Simulation summary

cubic SrRuZn<sub>3</sub> (Pm-3m, No. 221) / DFT (r2SCAN) / L* 61 / CIE a* -8 / CIELAB b* (+ yellow, − blue) -17 / CIELAB chroma C* 19
hexagonal TiCr (P6<sub>3</sub>/mmc, No. 194) / DFT (r2SCAN) / L* 80 / CIE a* -2 / CIELAB b* (+ yellow, − blue) 2 / CIELAB chroma C* 3
zeta-Ti<sub>4</sub>N<sub>3</sub> / DFT (r2SCAN) / L* 80 / CIE a* 1 / CIELAB b* (+ yellow, − blue) 7 / CIELAB chroma C* 7
tetragonal TiNiRh<sub>4</sub>Zn<sub>2</sub> (P4/mmm, No. 123) / DFT (r2SCAN) / L* 82 / CIE a* -1 / CIELAB b* (+ yellow, − blue) 1 / CIELAB chroma C* 1
cubic Sc<sub>4</sub>Os<sub>7</sub>Ge<sub>6</sub> (Im-3m, No. 229) / DFT (r2SCAN) / L* 74 / CIE a* 4 / CIELAB b* (+ yellow, − blue) -2 / CIELAB chroma C* 4
Ta4CN3 (Pm-3m) / DFT (r2SCAN) / L* 96 / CIELAB b* (+ yellow, − blue) 5 / CIELAB chroma C* 6
Au3Cd (I4/mmm) / DFT (r2SCAN) / L* 87 / CIE a* 4 / CIELAB b* (+ yellow, − blue) 14 / CIELAB chroma C* 14
LaPd4Bi (F-43m) / DFT (r2SCAN) / L* 77 / CIE a* -1 / CIELAB b* (+ yellow, − blue) 0.00 / CIELAB chroma C* 1
tetragonal CrSb<sub>2</sub>F (I4/mmm, No. 139) / DFT (r2SCAN) / L* 80 / CIE a* 2 / CIELAB b* (+ yellow, − blue) 2 / CIELAB chroma C* 3
hexagonal HfTaAlC (P-6m2, No. 187) / DFT (r2SCAN) / L* 73 / CIE a* 2 / CIELAB b* (+ yellow, − blue) -2 / CIELAB chroma C* 3
hexagonal TiMnGe (P-62m, No. 189) / DFT (r2SCAN) / L* 76 / CIE a* 8 / CIELAB b* (+ yellow, − blue) 3 / CIELAB chroma C* 8
CrFe (P4/nmm) / DFT (r2SCAN) / L* 80 / CIE a* 1 / CIELAB b* (+ yellow, − blue) 2 / CIELAB chroma C* 2